r2SCAN+rVV10 gives InS4Y8 (I4/m) a unit-cell volume (Z = 2) of 656.0 Å³.
PW91 gives H3NO6Sr2 (P-62m) a conventional cell volume of 138.0 Å³, a number of atoms in the cell of 12 and a volume per atom of 11.50 Å³.
DFT-r2SCAN predicts that CFN2Sc (P2/m) has a unit cell volume (Z = 1) of 70.65 Å³.
CHGNet 0.3.0 (machine-learned potential) predicts that HfNb3O8 (Pmm2) has a unit cell volume of 134.3 Å³ and a number of formula units Z of 1.
DFT-PBEsol gives HfNi6Sb (P4/mmm) a conventional cell volume of 99.57 Å³ and a number of atoms in the cell of 8.
DFT-PBE gives InS4SbTl2 (I-42m) a volume of the conventional unit cell (Z = 2) of 483.6 Å³.
DFT-r2SCAN gives Cu7Na3S7 (P-6m2) a cell volume V (Z = 1) of 291.9 Å³ and a volume per atom of 17.17 Å³.
rev-vdW-DF2 gives SnTe (Cmcm) a volume of the unit cell of 254.7 Å³, a number of formula units Z of 4 and a volume per atom of 31.84 Å³.
rev-vdW-DF2 predicts that GaNi6Ta (P4/mmm) has a unit cell volume of 93.42 Å³ and a number of formula units Z of 1.
rVV10 gives C8H4N2 (P21/c) a unit cell volume (Z = 2) of 306.3 Å³.
r2SCAN+rVV10 predicts that INSr2 (R-3m) has a cell volume V (hexagonal axes, 12 atoms) of 319.0 Å³.
BEEF-vdW gives Pt3S8Zr (P-3m1) (remark: doubtful: it relaxed to a cell whose proportions differ from the given one's by over 8%) a volume of the unit cell of 268.3 Å³ and a number of atoms in the cell of 12.
DFT-r2SCAN predicts that YSc2InN4 (I-4m2) has a cell volume V (Z = 2) of 201.0 Å³.
DFT-r2SCAN gives AgBiSBr2 (Cmcm) a cell volume of 530.2 Å³, a number of formula units Z of 4 and a volume per atom of 26.51 Å³.
r2SCAN+U gives NiPdO2 (I4122) a unit-cell volume (16 atoms) of 188.2 Å³.
DFT-PBEsol predicts that CuPtTaZn (F-43m) has a unit cell volume (Z = 4) of 231.5 Å³.